crystal, symmetry, functional, energy relative to the P3m1 order [meV/atom]
Cd1 Hg1 Mg2 Se4, "P31m, No. 157", DFT-HSE06, 0.346